First-principles data

Task: estimate the rVV10 result for CsH2PO4 (space group P21/m).
Answer: unit cell volume (16 atoms) 229.1 Å³

Task: estimate the HSE06 result for Li4CuAlSe4 (space group I-42m).
Answer: unit cell volume (Z = 2) 387.6 Å³ and volume per atom 19.38 Å³

Task: estimate the r2SCAN+rVV10 result for RuTe<sub>2</sub> (ruthenium ditelluride) (space group Pa-3).
Answer: unit cell volume 264.1 Å³, number of atoms in the cell 12 and volume per atom 22.01 Å³

Q: What does PET-OMat-S (machine-learned potential) give for Si (silicon)?
A: The unit cell volume is 163.4 Å³ and the number of atoms in the cell is 8.

Q: What does PET-OMat-S (machine-learned potential) give for Y<sub>3</sub>FeSb (space group Pm-3m)?
A: The unit cell volume (5 atoms) is 132.8 Å³.

Q: What does r2SCAN give for Ca<sub>2</sub>Mg<sub>3</sub>Cu<sub>4</sub> (space group C2/m)?
A: The unit cell volume is 356.2 Å³ and the number of formula units Z is 2.

Task: estimate the r2SCAN-L result for rock-salt ZnO (space group Fm-3m).
Answer: unit cell volume 79.42 Å³ and number of formula units Z 4

Task: estimate the PBE result for InScO<sub>3</sub> (space group Pm-3m).
Answer: unit cell volume (Z = 1) 67.18 Å³ and volume per atom 13.44 Å³

Q: What does PBE give for ZrMoO<sub>5</sub> (space group Pmn2<sub>1</sub>)?
A: The unit cell volume (14 atoms) is 206.8 Å³.

Task: estimate the HSE06 result for MnCoNiIn (space group F-43m).
Answer: unit cell volume (Z = 4) 229.3 Å³

Q: What does r2SCAN give for V<sub>3</sub>Te (space group Pm-3n)?
A: The unit cell volume is 116.4 Å³ and the number of atoms in the cell is 8.

Q: What does HSE12 give for Fe<sub>2</sub>Pd (space group P-3m1)?
A: The unit cell volume is 83.86 Å³ and the number of atoms in the cell is 6.

Task: estimate the MACE-MPA-0 (machine-learned potential) result for Heusler Co2MnGa (space group Fm-3m).
Answer: unit cell volume (Z = 4) 189.4 Å³

Task: estimate the PBE result for Fe<sub>2</sub>H<sub>3</sub>P<sub>3</sub>O<sub>9</sub> (space group P6<sub>3</sub>/m) (remark: not the ground state).
Answer: unit cell volume (34 atoms) 443.5 Å³

Q: What does r2SCAN give for NiAs-type IrSn?
A: The unit cell volume (Z = 2) is 77.63 Å³.

Q: What does PBEsol+D3(BJ) give for Al<sub>5</sub>P<sub>2</sub>As<sub>3</sub> (space group I-4m2)?
A: The unit cell volume (20 atoms) is 431.7 Å³.

Task: estimate the r2SCAN result for HfZrTi<sub>6</sub>N<sub>8</sub> (space group Fmmm).
Answer: unit cell volume 651.1 Å³, number of formula units Z 4 and volume per atom 10.17 Å³

Task: estimate the r2SCAN result for MnFeAl2 (space group P4/mmm).
Answer: unit cell volume (4 atoms) 53.44 Å³

Task: estimate the PBEsol result for Cs<sub>2</sub>SrMnI<sub>2</sub>Br<sub>4</sub> (space group I4/mmm).
Answer: unit cell volume (20 atoms) 753.1 Å³ and volume per atom 37.65 Å³

Task: estimate the rev-vdW-DF2 result for In<sub>3</sub>GaSe<sub>2</sub>S<sub>2</sub> (space group Pm).
Answer: unit cell volume 215.4 Å³ and number of formula units Z 1

Task: estimate the HSE06 result for Na<sub>3</sub>H<sub>2</sub>F (space group Immm).
Answer: unit cell volume 159.9 Å³ and number of atoms in the cell 12

Task: estimate the LAK result for SrHfPd<sub>2</sub>Al (space group I-4m2).
Answer: unit cell volume 227.5 Å³, number of formula units Z 2 and volume per atom 22.75 Å³

Task: estimate the r2SCAN result for LiBe<sub>4</sub>H<sub>4</sub>(BH<sub>4</sub>)<sub>5</sub> (space group P-4).
Answer: unit cell volume (Z = 2) 737.1 Å³

Q: What does r2SCAN give for Zn<sub>8</sub>Ga (space group R-3m)?
A: The unit cell volume (hexagonal axes, Z = 3) is 398.0 Å³ and the volume per atom is 14.74 Å³.

Q: What does PBEsol give for WTiSn2Se8 (space group C2/m)?
A: The unit cell volume is 591.5 Å³ and the number of atoms in the cell is 24.

Task: estimate the r2SCAN result for Nb5Ge3B (space group P63/mcm).
Answer: unit cell volume (18 atoms) 276.5 Å³ and volume per atom 15.36 Å³

Task: estimate the MACE-MPA-0 (machine-learned potential) result for Lu<sub>2</sub>O<sub>2</sub>S (lutetium oxysulfide) (space group P-3m1).
Answer: unit cell volume 76.50 Å³, number of formula units Z 1 and volume per atom 15.30 Å³

Q: What does PBEsol give for Sr<sub>4</sub>CaO<sub>5</sub> (space group I4/m)?
A: The unit cell volume is 325.4 Å³, the number of formula units Z is 2 and the volume per atom is 16.27 Å³.

Q: What does PBEsol give for In2GaP2As (space group P3m1)?
A: The unit cell volume (6 atoms) is 146.9 Å³.

Q: What does HSE03 give for M-type yttrium tantalate?
A: The unit cell volume is 293.5 Å³, the number of formula units Z is 4 and the volume per atom is 12.23 Å³.

Task: estimate the MEAM (force field) result for Pd (palladium).
Answer: unit cell volume (4 atoms) 58.82 Å³ and volume per atom 14.71 Å³

Task: estimate the HISS result for Zr4Ir4Si3Ge (space group Pm).
Answer: unit cell volume 191.3 Å³ and number of formula units Z 1